First-principles data

compound & symmetry & functional & result \\
\hline
Hf3VFe4 & P4/mmm & r²SCAN & imaginary part of the interband dielectric function at 3 eV 18; imaginary part of the interband dielectric function at 5 eV 10 \\
Fe2Co3 & C2/m & r²SCAN & imaginary part of the interband dielectric function at 3 eV 17; imaginary part of the interband dielectric function at 5 eV 5.1 \\
LaFe2Ga2B & P4/mmm & r²SCAN & imaginary part of the interband dielectric function at 3 eV 13; imaginary part of the interband dielectric function at 5 eV 9.8 \\
BaSr2In2 & P4/mbm & r²SCAN & imaginary part of the interband dielectric function at 0.5 eV 50; imaginary part of the interband dielectric function at 0.75 eV 29; imaginary part of the interband dielectric function at 1 eV 20; imaginary part of the interband dielectric function at 1.25 eV 22; imaginary part of the interband dielectric function at 1.5 eV 31; imaginary part of the interband dielectric function at 2 eV 9.0 \\
FeRh5Pd2 & I4/mmm & r²SCAN & imaginary part of the interband dielectric function at 0.5 eV 215; imaginary part of the interband dielectric function at 0.75 eV 114; imaginary part of the interband dielectric function at 1 eV 78; imaginary part of the interband dielectric function at 1.25 eV 56; imaginary part of the interband dielectric function at 1.5 eV 45; imaginary part of the interband dielectric function at 2 eV 29 \\
YMgCu2Ga2 & P-3m1 & r²SCAN & imaginary part of the interband dielectric function at 3 eV 11; imaginary part of the interband dielectric function at 5 eV 9.4 \\
LaYCo & P21/m & r²SCAN & imaginary part of the interband dielectric function at 0.5 eV 58; imaginary part of the interband dielectric function at 0.75 eV 38; imaginary part of the interband dielectric function at 1 eV 29; imaginary part of the interband dielectric function at 1.25 eV 26; imaginary part of the interband dielectric function at 1.5 eV 25; imaginary part of the interband dielectric function at 2 eV 18 \\
Sc2Nb3Si4 & P21/c & r²SCAN & imaginary part of the interband dielectric function at 0.5 eV 47; imaginary part of the interband dielectric function at 0.75 eV 32; imaginary part of the interband dielectric function at 1 eV 32; imaginary part of the interband dielectric function at 1.25 eV 31; imaginary part of the interband dielectric function at 1.5 eV 24; imaginary part of the interband dielectric function at 2 eV 19 \\
AuIn6Bi2 & P2/m & r²SCAN+rVV10 & imaginary part of the interband dielectric function at 0.5 eV 74; imaginary part of the interband dielectric function at 0.75 eV 67; imaginary part of the interband dielectric function at 1 eV 53; imaginary part of the interband dielectric function at 1.25 eV 46; imaginary part of the interband dielectric function at 1.5 eV 40; imaginary part of the interband dielectric function at 2 eV 30 \\
MgAg3Sn2 & Cmcm & r²SCAN & imaginary part of the interband dielectric function at 3 eV 8.5; imaginary part of the interband dielectric function at 5 eV 3.2 \\
Ir3Zn2Ga & Cmmm & r²SCAN & imaginary part of the interband dielectric function at 3 eV 12; imaginary part of the interband dielectric function at 5 eV 5.9 \\
Pt5InSn & P4/mmm & r²SCAN & imaginary part of the interband dielectric function at 0.5 eV 28; imaginary part of the interband dielectric function at 0.75 eV 24; imaginary part of the interband dielectric function at 1 eV 51; imaginary part of the interband dielectric function at 1.25 eV 56; imaginary part of the interband dielectric function at 1.5 eV 34; imaginary part of the interband dielectric function at 2 eV 26 \\
Pt5Au3 & Cmmm & r²SCAN & imaginary part of the interband dielectric function at 3 eV 10; imaginary part of the interband dielectric function at 5 eV 4.8 \\
Rb2Mg5Tl3 & I4/mmm & r²SCAN & imaginary part of the interband dielectric function at 0.5 eV 28; imaginary part of the interband dielectric function at 0.75 eV 13; imaginary part of the interband dielectric function at 1 eV 19; imaginary part of the interband dielectric function at 1.25 eV 21; imaginary part of the interband dielectric function at 1.5 eV 21; imaginary part of the interband dielectric function at 2 eV 21 \\
CuSb & Cmcm & r²SCAN & imaginary part of the interband dielectric function at 3 eV 6.7; imaginary part of the interband dielectric function at 5 eV 8.1 \\
Sr2Au3Ge & Pmm2 & r²SCAN & imaginary part of the interband dielectric function at 0.5 eV 19; imaginary part of the interband dielectric function at 0.75 eV 15; imaginary part of the interband dielectric function at 1 eV 22; imaginary part of the interband dielectric function at 1.25 eV 26; imaginary part of the interband dielectric function at 1.5 eV 18; imaginary part of the interband dielectric function at 2 eV 12 \\
Sr6PdPt & R-3 & r²SCAN & imaginary part of the interband dielectric function at 3 eV 3.1; imaginary part of the interband dielectric function at 5 eV 2.0 \\
Ni2Cu & Immm & r²SCAN & imaginary part of the interband dielectric function at 3 eV 9.9; imaginary part of the interband dielectric function at 5 eV 4.1 \\
Pt6Cu5Sn & Immm & r²SCAN & imaginary part of the interband dielectric function at 3 eV 13; imaginary part of the interband dielectric function at 5 eV 5.8 \\
Mo2Fe3Co & P63/mmc & r²SCAN & imaginary part of the interband dielectric function at 0.5 eV 86; imaginary part of the interband dielectric function at 0.75 eV 60; imaginary part of the interband dielectric function at 1 eV 43; imaginary part of the interband dielectric function at 1.25 eV 36; imaginary part of the interband dielectric function at 1.5 eV 40; imaginary part of the interband dielectric function at 2 eV 36 \\
Sc2Fe3Ru & P63/mmc & r²SCAN & imaginary part of the interband dielectric function at 3 eV 18; imaginary part of the interband dielectric function at 5 eV 8.8 \\
CaIn2SnTe4 & P2/m & r²SCAN+rVV10 & imaginary part of the interband dielectric function at 3 eV 13; imaginary part of the interband dielectric function at 5 eV 8.3 \\
LaFe2Ge2 & I4/mmm & r²SCAN & imaginary part of the interband dielectric function at 3 eV 14; imaginary part of the interband dielectric function at 5 eV 9.8 \\
SrIr2 & P63/mmc & r²SCAN & imaginary part of the interband dielectric function at 0.5 eV 35; imaginary part of the interband dielectric function at 0.75 eV 43; imaginary part of the interband dielectric function at 1 eV 47; imaginary part of the interband dielectric function at 1.25 eV 43; imaginary part of the interband dielectric function at 1.5 eV 35; imaginary part of the interband dielectric function at 2 eV 26 \\
Ba7Ir12B12 & R-3m & r²SCAN & imaginary part of the interband dielectric function at 3 eV 12; imaginary part of the interband dielectric function at 5 eV 6.7 \\
Y2Zn7Ga & P-4m2 & r²SCAN & imaginary part of the interband dielectric function at 0.5 eV 50; imaginary part of the interband dielectric function at 0.75 eV 43; imaginary part of the interband dielectric function at 1 eV 22; imaginary part of the interband dielectric function at 1.25 eV 21; imaginary part of the interband dielectric function at 1.5 eV 15; imaginary part of the interband dielectric function at 2 eV 11 \\
LaPd2Al4Si & P4/nmm & r²SCAN & imaginary part of the interband dielectric function at 3 eV 13; imaginary part of the interband dielectric function at 5 eV 7.7 \\
SrAg2GeTe4 & I222 & r²SCAN+rVV10 & imaginary part of the interband dielectric function at 0.5 eV 2.8; imaginary part of the interband dielectric function at 0.75 eV 1.4; imaginary part of the interband dielectric function at 1 eV 1.3; imaginary part of the interband dielectric function at 1.25 eV 1.7; imaginary part of the interband dielectric function at 1.5 eV 2.2; imaginary part of the interband dielectric function at 2 eV 5.2 \\
Ba5In2Al3Sn & P-6m2 & r²SCAN & imaginary part of the interband dielectric function at 0.5 eV 13; imaginary part of the interband dielectric function at 0.75 eV 17; imaginary part of the interband dielectric function at 1 eV 25; imaginary part of the interband dielectric function at 1.25 eV 24; imaginary part of the interband dielectric function at 1.5 eV 20; imaginary part of the interband dielectric function at 2 eV 17 \\
PdPt7Ge2Bi2 & I4/mmm & r²SCAN & imaginary part of the interband dielectric function at 0.5 eV 96; imaginary part of the interband dielectric function at 0.75 eV 60; imaginary part of the interband dielectric function at 1 eV 49; imaginary part of the interband dielectric function at 1.25 eV 41; imaginary part of the interband dielectric function at 1.5 eV 32; imaginary part of the interband dielectric function at 2 eV 19 \\
Mg3PdZn2 & Cmmm & r²SCAN & imaginary part of the interband dielectric function at 0.5 eV 82; imaginary part of the interband dielectric function at 0.75 eV 54; imaginary part of the interband dielectric function at 1 eV 44; imaginary part of the interband dielectric function at 1.25 eV 43; imaginary part of the interband dielectric function at 1.5 eV 32; imaginary part of the interband dielectric function at 2 eV 15 \\
Sr3In11 & Immm & r²SCAN & imaginary part of the interband dielectric function at 3 eV 13; imaginary part of the interband dielectric function at 5 eV 3.2 \\